Pd (001) on WO3 (001) | r2SCAN+rVV10 with HSE06 band edges | barrier height Φ_Bn: 0.339 eV
PtAu3 (space group C2/m) | DFT-r2SCAN | elastic stiffness constant C11: 228 GPa | elastic stiffness constant C12: 162 GPa | elastic stiffness constant C13: 153 GPa | elastic stiffness constant C22: 194 GPa | elastic stiffness constant C23: 175 GPa | elastic stiffness constant C33: 213 GPa
CsKScBiTe4 (space group P2/m, No. 10) | DFT-r2SCAN (remark: without LO-TO splitting) | ω_max(Γ): 204 1/cm
CsP4N7 (space group Pnma, No. 62) | DFT-r2SCAN | Fröhlich α (electrons): 1.55 | conduction-band polaron binding energy: 157 meV | Fröhlich coupling constant α for holes: 2.31 | binding energy E_pol of a hole polaron: 235 meV
PbTi2O5 (space group Pbam, No. 55) | DFT-HSE06 | theoretical band gap E_g: 3.0 eV
PtSe4 (space group P21/c) | r2SCAN + spin-orbit coupling (remark: The undoped crystal's own electrons and holes change the coefficient by 10 μV/K or more up to 10²¹ per cm³ at 300 K, up to 10²¹ at 600 K and up to 10²¹ at 900 K, and the second set's often at heavier doping and lower temperature too. Those values, of which some even have their sign reversed, hang on the overlap, and on giving electrons and holes the same relaxation time. r2SCAN can close a real gap. HSE06 gives these bands no gap) | intrinsic S(300 K) along the σ_max axis: -10 μV K⁻¹ | intrinsic S(600 K) along the σ_max axis: -12 μV K⁻¹ | intrinsic S(900 K) along the σ_max axis: -11 μV K⁻¹ | Seebeck coeff. (intrinsic, 2nd most conductive direction, 300 K): 0 μV K⁻¹ | Seebeck coeff. (intrinsic, 2nd most conductive direction, 600 K): 5 μV K⁻¹ | Seebeck coeff. (intrinsic, 2nd most conductive direction, 900 K): 19 μV K⁻¹
RbTbTe2 (space group R-3m, No. 166) | r2SCAN+rVV10 | in-plane electron effective mass m*_ab: 0.41 mₑ | effective electron mass in the c direction: 0.71 mₑ
A15 Mo3Si (space group Pm-3n) | vdW-DF2 | isotropic shear modulus: 106 GPa | isotropic modulus of elasticity E: 273 GPa | ν_iso: 0.285 | second-order elastic constant C11: 393 GPa | second-order elastic constant C12: 121 GPa | second-order elastic constant C13: 121 GPa; vs measured: Young's modulus = 295 GPa (A15), C11 = 505 GPa (single crystal, nanoindentation)
AgInTe2 (space group I-42d, No. 122), In_i center, at the defect's most favorable μ limit | r2SCAN+rVV10 with HSE06 band edges | defect formation energy of the +1 charge state for E_F at the valence band edge: 1.05 eV | defect formation energy of the 0 charge state for E_F at the valence band edge: 2.03 eV | defect formation energy of the -1 charge state for E_F at the valence band edge: 3.25 eV
Cs3IO5 (space group Cmcm, No. 63), S_O center, 8g site at (0.19, 0.75, 0.25) | r2SCAN with HSE06 band edges (remark: further charges may be stable) | ZPL of the conduction-band-to-defect transition (initial charge state +1): 2.32 eV | Franck–Condon shift for electron capture at charge +1: 1.07 eV | mean phonon energy ħω for electron capture at q = +1: 59 meV | classical barrier for electron capture by multiphonon emission at a center of charge +1: 0.37 eV | luminescence band maximum for radiative capture of an electron by the defect with charge +1: 1.26 eV | emission linewidth at 300 K for electron capture by the +1 charge state: 0.65 eV
Al3V3Si2B2O16 (space group P1, No. 1) | DFT-HSE06 | ΔH_f: -2.8 eV per atom
Ta2VCo9 (space group P4/mmm, No. 123) | r2SCAN + spin-orbit coupling | V orbital moment for magnetization along the c axis: -0.014 μ_B | orbital moment per V atom (M ∥ a): -0.010 μ_B